## BiAl2Se4 [P4/nnc], electrons
HSE06 with spin–orbit coupling results
Seebeck coefficient at 300 K (doping 1e+18 per cm³): -656 μV/K
Seebeck coefficient at 300 K (doping 1e+19 per cm³): -457 μV/K
Seebeck coefficient at 300 K (doping 1e+20 per cm³): -258 μV/K
Seebeck coefficient at 300 K (doping 1e+21 per cm³): -58 μV/K

## defect chalcopyrite magnesium gallium selenide, mobile electrons
HSE06 with spin–orbit coupling results
Seebeck coefficient at 300 K (doping 1e+18 per cm³): -291 μV/K
Seebeck coefficient at 300 K (doping 1e+19 per cm³): -119 μV/K
Seebeck coefficient at 300 K (doping 1e+20 per cm³): -32 μV/K

## In4B6O15 [#146], hole-type charge carriers
r²SCAN with spin–orbit coupling results
Seebeck coefficient at 300 K (doping 1e+18 per cm³): 690 μV/K
Seebeck coefficient at 300 K (doping 1e+19 per cm³): 492 μV/K
Seebeck coefficient at 300 K (doping 1e+20 per cm³): 294 μV/K
Seebeck coefficient at 300 K (doping 1e+21 per cm³): 102 μV/K

## La3YZr4O14 [#166], hole-type charge carriers
r²SCAN with spin–orbit coupling results
Seebeck coefficient at 300 K (doping 1e+18 per cm³): 710 μV/K
Seebeck coefficient at 300 K (doping 1e+19 per cm³): 512 μV/K
Seebeck coefficient at 300 K (doping 1e+20 per cm³): 322 μV/K
Seebeck coefficient at 300 K (doping 1e+21 per cm³): 148 μV/K

## TeS2O8 [#12], mobile electrons
HSE06 with spin–orbit coupling results
Seebeck coefficient at 300 K (doping 1e+18 per cm³): -511 μV/K
Seebeck coefficient at 300 K (doping 1e+19 per cm³): -315 μV/K
Seebeck coefficient at 300 K (doping 1e+20 per cm³): -138 μV/K
Seebeck coefficient at 300 K (doping 1e+21 per cm³): -40 μV/K

## BaAgNbS4 [#11], mobile electrons
r²SCAN with spin–orbit coupling results
Seebeck coefficient at 300 K (doping 1e+18 per cm³): -694 μV/K
Seebeck coefficient at 300 K (doping 1e+19 per cm³): -496 μV/K
Seebeck coefficient at 300 K (doping 1e+20 per cm³): -303 μV/K
Seebeck coefficient at 300 K (doping 1e+21 per cm³): -138 μV/K

## Rb2KYF6 [P21/c], electrons
r²SCAN with spin–orbit coupling results
Seebeck coefficient at 300 K (doping 1e+18 per cm³): -414 μV/K
Seebeck coefficient at 300 K (doping 1e+19 per cm³): -223 μV/K
Seebeck coefficient at 300 K (doping 1e+20 per cm³): -73 μV/K

## Bi2P4O13 [C2/c], holes
r²SCAN with spin–orbit coupling results
Seebeck coefficient at 300 K (doping 1e+18 per cm³): 672 μV/K
Seebeck coefficient at 300 K (doping 1e+19 per cm³): 474 μV/K
Seebeck coefficient at 300 K (doping 1e+20 per cm³): 280 μV/K
Seebeck coefficient at 300 K (doping 1e+21 per cm³): 111 μV/K

## Zn2SnGeP4 [#82], hole-type charge carriers
HSE06 with spin–orbit coupling results
Seebeck coefficient at 300 K (doping 1e+18 per cm³): 510 μV/K
Seebeck coefficient at 300 K (doping 1e+19 per cm³): 315 μV/K
Seebeck coefficient at 300 K (doping 1e+20 per cm³): 146 μV/K
Seebeck coefficient at 300 K (doping 1e+21 per cm³): 42 μV/K

## BiAlTeO6 [#163], mobile electrons
r²SCAN with spin–orbit coupling results
Seebeck coefficient at 300 K (doping 1e+18 per cm³): -404 μV/K
Seebeck coefficient at 300 K (doping 1e+19 per cm³): -214 μV/K
Seebeck coefficient at 300 K (doping 1e+20 per cm³): -75 μV/K
Seebeck coefficient at 300 K (doping 1e+21 per cm³): -48 μV/K

## Zr2RuPdSb2 [#122], mobile electrons
HSE06 with spin–orbit coupling results
Seebeck coefficient at 300 K (doping 1e+18 per cm³): -511 μV/K
Seebeck coefficient at 300 K (doping 1e+19 per cm³): -315 μV/K
Seebeck coefficient at 300 K (doping 1e+20 per cm³): -138 μV/K
Seebeck coefficient at 300 K (doping 1e+21 per cm³): -39 μV/K

## ZrP2O6F2 [P-3m1], electrons
HSE06 with spin–orbit coupling results
Seebeck coefficient at 300 K (doping 1e+18 per cm³): -564 μV/K
Seebeck coefficient at 300 K (doping 1e+19 per cm³): -367 μV/K
Seebeck coefficient at 300 K (doping 1e+20 per cm³): -182 μV/K
Seebeck coefficient at 300 K (doping 1e+21 per cm³): -37 μV/K

## In2S3 (indium sulfide) [#44], mobile electrons
HSE06 with spin–orbit coupling results
Seebeck coefficient at 300 K (doping 1e+18 per cm³): -300 μV/K
Seebeck coefficient at 300 K (doping 1e+19 per cm³): -126 μV/K
Seebeck coefficient at 300 K (doping 1e+20 per cm³): -34 μV/K

## half-Heusler ScNiSb [F-43m], electrons
r²SCAN with spin–orbit coupling results
remark: The undoped crystal's own electrons and holes change the coefficient by 10 μV/K or more up to 10¹⁸ per cm³ at 300 K, up to 10¹⁹ at 600 K and up to 10²⁰ at 900 K, and the second set's often at heavier doping and lower temperature too. Those values, of which some even have their sign reversed, hang on the gap, and on giving electrons and holes the same relaxation time. HSE06 gives these bands a gap of 0.35 eV
Seebeck coefficient at 300 K (doping 1e+18 per cm³): -594 μV/K
Seebeck coefficient at 300 K (doping 1e+19 per cm³): -416 μV/K
Seebeck coefficient at 300 K (doping 1e+20 per cm³): -222 μV/K
Seebeck coefficient at 300 K (doping 1e+21 per cm³): -67 μV/K

## In5As3S3 [#25], hole-type charge carriers
r²SCAN with spin–orbit coupling results
remark: The undoped crystal's own electrons and holes change the coefficient by 10 μV/K or more up to 10¹⁸ per cm³ at 900 K, and the second set's often at heavier doping and lower temperature too. Those values hang on the gap, and on giving electrons and holes the same relaxation time. r2SCAN usually makes a gap too narrow. HSE06 gives these bands a gap of 0.98 eV
Seebeck coefficient at 300 K (doping 1e+18 per cm³): 437 μV/K
Seebeck coefficient at 300 K (doping 1e+19 per cm³): 240 μV/K
Seebeck coefficient at 300 K (doping 1e+20 per cm³): 60 μV/K
Seebeck coefficient at 300 K (doping 1e+21 per cm³): 34 μV/K

## CsCdBr3 (cesium cadmium bromide) [#194], hole-type charge carriers
HSE06 with spin–orbit coupling results
Seebeck coefficient at 300 K (doping 1e+18 per cm³): 540 μV/K
Seebeck coefficient at 300 K (doping 1e+19 per cm³): 347 μV/K
Seebeck coefficient at 300 K (doping 1e+20 per cm³): 193 μV/K
Seebeck coefficient at 300 K (doping 1e+21 per cm³): 86 μV/K

## Th3P4 (thorium(IV) phosphide) [#220], mobile electrons
r²SCAN with spin–orbit coupling results
remark: The undoped crystal's own electrons and holes change the coefficient by 10 μV/K or more up to 10¹⁹ per cm³ at 600 K and up to 10¹⁹ at 900 K, and the second set's often at heavier doping and lower temperature too. Those values hang on the gap, and on giving electrons and holes the same relaxation time. r2SCAN usually makes a gap too narrow. HSE06 gives these bands a gap of 0.55 eV
Seebeck coefficient at 300 K (doping 1e+18 per cm³): -416 μV/K
Seebeck coefficient at 300 K (doping 1e+19 per cm³): -225 μV/K
Seebeck coefficient at 300 K (doping 1e+20 per cm³): -76 μV/K
Seebeck coefficient at 300 K (doping 1e+21 per cm³): -26 μV/K

## Ag6Mo2O7ClF3 [#156], hole-type charge carriers
HSE06 with spin–orbit coupling results
Seebeck coefficient at 300 K (doping 1e+18 per cm³): 644 μV/K
Seebeck coefficient at 300 K (doping 1e+19 per cm³): 446 μV/K
Seebeck coefficient at 300 K (doping 1e+20 per cm³): 254 μV/K
Seebeck coefficient at 300 K (doping 1e+21 per cm³): 79 μV/K

## V2Mo2O11 [#166], hole-type charge carriers
r²SCAN with spin–orbit coupling results
remark: The undoped crystal's own electrons and holes change the coefficient by 10 μV/K or more up to 10¹⁸ per cm³ at 600 K and up to 10¹⁹ at 900 K, and the second set's often at heavier doping and lower temperature too. Those values, of which some even have their sign reversed, hang on the gap, and on giving electrons and holes the same relaxation time. r2SCAN usually makes a gap too narrow. HSE06 gives these bands a gap of 1.74 eV
Seebeck coefficient at 300 K (doping 1e+18 per cm³): 728 μV/K
Seebeck coefficient at 300 K (doping 1e+19 per cm³): 530 μV/K
Seebeck coefficient at 300 K (doping 1e+20 per cm³): 337 μV/K
Seebeck coefficient at 300 K (doping 1e+21 per cm³): 172 μV/K

## NaVO2F2 [#4], hole-type charge carriers
HSE06 with spin–orbit coupling results
Seebeck coefficient at 300 K (doping 1e+18 per cm³): 752 μV/K
Seebeck coefficient at 300 K (doping 1e+19 per cm³): 554 μV/K
Seebeck coefficient at 300 K (doping 1e+20 per cm³): 356 μV/K
Seebeck coefficient at 300 K (doping 1e+21 per cm³): 160 μV/K

## γ-manganese tetraphosphide, mobile electrons
r²SCAN with spin–orbit coupling results
remark: The undoped crystal's own electrons and holes change the coefficient by 10 μV/K or more up to 10¹⁸ per cm³ at 600 K and up to 10²⁰ at 900 K, and the second set's often at heavier doping and lower temperature too. Those values, of which some even have their sign reversed, hang on the gap, and on giving electrons and holes the same relaxation time. r2SCAN usually makes a gap too narrow. HSE06 gives these bands a gap of 1.70 eV
Seebeck coefficient at 300 K (doping 1e+18 per cm³): -725 μV/K
Seebeck coefficient at 300 K (doping 1e+19 per cm³): -527 μV/K
Seebeck coefficient at 300 K (doping 1e+20 per cm³): -329 μV/K
Seebeck coefficient at 300 K (doping 1e+21 per cm³): -133 μV/K

## SrBiGaO5 [C2/c], electrons
HSE06 with spin–orbit coupling results
Seebeck coefficient at 300 K (doping 1e+18 per cm³): -368 μV/K
Seebeck coefficient at 300 K (doping 1e+19 per cm³): -181 μV/K
Seebeck coefficient at 300 K (doping 1e+20 per cm³): -54 μV/K

## Ba2SrSc2O6 [#139], hole-type charge carriers
r²SCAN with spin–orbit coupling results
Seebeck coefficient at 300 K (doping 1e+18 per cm³): 564 μV/K
Seebeck coefficient at 300 K (doping 1e+19 per cm³): 366 μV/K
Seebeck coefficient at 300 K (doping 1e+20 per cm³): 169 μV/K
Seebeck coefficient at 300 K (doping 1e+21 per cm³): 52 μV/K

## TbN (terbium nitride) [#225], hole-type charge carriers
HSE06 results
Seebeck coefficient at 300 K (doping 1e+18 per cm³): 506 μV/K
Seebeck coefficient at 300 K (doping 1e+19 per cm³): 310 μV/K
Seebeck coefficient at 300 K (doping 1e+20 per cm³): 134 μV/K
Seebeck coefficient at 300 K (doping 1e+21 per cm³): 40 μV/K

## Ag2Zn3F8 [C2/m], electrons
r²SCAN with spin–orbit coupling results
Seebeck coefficient at 300 K (doping 1e+18 per cm³): -404 μV/K
Seebeck coefficient at 300 K (doping 1e+19 per cm³): -213 μV/K
Seebeck coefficient at 300 K (doping 1e+20 per cm³): -68 μV/K

## CaGaGe [#194], mobile electrons
r²SCAN with spin–orbit coupling results
remark: The undoped crystal's own electrons and holes change the coefficient by 10 μV/K or more up to 10²¹ per cm³ at 300 K, up to 10²¹ at 600 K and up to 10²¹ at 900 K, and the second set's often at heavier doping and lower temperature too. Those values hang on the overlap, and on giving electrons and holes the same relaxation time. r2SCAN can close a real gap. HSE06 gives these bands no gap
Seebeck coefficient at 300 K (doping 1e+20 per cm³): -20 μV/K
Seebeck coefficient at 300 K (doping 1e+21 per cm³): -17 μV/K

## C6H6CaCl2N2O [Pc], electrons
HSE06 with spin–orbit coupling results
Seebeck coefficient at 300 K (doping 1e+18 per cm³): -622 μV/K
Seebeck coefficient at 300 K (doping 1e+19 per cm³): -424 μV/K
Seebeck coefficient at 300 K (doping 1e+20 per cm³): -229 μV/K
Seebeck coefficient at 300 K (doping 1e+21 per cm³): -50 μV/K

## CsK2Sc(PO4)2 [#164], hole-type charge carriers
HSE06 with spin–orbit coupling results
Seebeck coefficient at 300 K (doping 1e+18 per cm³): 770 μV/K
Seebeck coefficient at 300 K (doping 1e+19 per cm³): 571 μV/K
Seebeck coefficient at 300 K (doping 1e+20 per cm³): 375 μV/K
Seebeck coefficient at 300 K (doping 1e+21 per cm³): 186 μV/K

## CuGaI4 [#82], mobile electrons
r²SCAN with spin–orbit coupling results
Seebeck coefficient at 300 K (doping 1e+18 per cm³): -517 μV/K
Seebeck coefficient at 300 K (doping 1e+19 per cm³): -325 μV/K
Seebeck coefficient at 300 K (doping 1e+20 per cm³): -170 μV/K
Seebeck coefficient at 300 K (doping 1e+21 per cm³): -65 μV/K

## BaAg2GeSeS3 [#1], mobile electrons
r²SCAN with spin–orbit coupling results
remark: The undoped crystal's own electrons and holes change the coefficient by 10 μV/K or more up to 10¹⁸ per cm³ at 900 K, and the second set's often at heavier doping and lower temperature too. Those values hang on the gap, and on giving electrons and holes the same relaxation time. r2SCAN usually makes a gap too narrow. HSE06 gives these bands a gap of 1.46 eV
Seebeck coefficient at 300 K (doping 1e+18 per cm³): -400 μV/K
Seebeck coefficient at 300 K (doping 1e+19 per cm³): -219 μV/K
Seebeck coefficient at 300 K (doping 1e+20 per cm³): -81 μV/K
Seebeck coefficient at 300 K (doping 1e+21 per cm³): -30 μV/K

## RbLaW2O8 (rubidium lanthanum tungstate) [#12], hole-type charge carriers
r²SCAN with spin–orbit coupling results
remark: The holes are so heavy that they may hop rather than move in bands, which the calculation assumes
Seebeck coefficient at 300 K (doping 1e+18 per cm³): 706 μV/K
Seebeck coefficient at 300 K (doping 1e+19 per cm³): 507 μV/K
Seebeck coefficient at 300 K (doping 1e+20 per cm³): 309 μV/K
Seebeck coefficient at 300 K (doping 1e+21 per cm³): 110 μV/K

## Y3InO6 [#148], hole-type charge carriers
HSE06 with spin–orbit coupling results
Seebeck coefficient at 300 K (doping 1e+18 per cm³): 745 μV/K
Seebeck coefficient at 300 K (doping 1e+19 per cm³): 546 μV/K
Seebeck coefficient at 300 K (doping 1e+20 per cm³): 348 μV/K
Seebeck coefficient at 300 K (doping 1e+21 per cm³): 150 μV/K